Simulation summary

r²SCAN with HSE06 band edges predicts that interstitial La in orthorhombic LaInO3 (space group Pnma) (remark: further charges may be stable) has a unpaired electrons (charge +3) of 0.00, a unpaired electrons (charge +2) of 1 and a unpaired electrons (charge +1) of 0.00.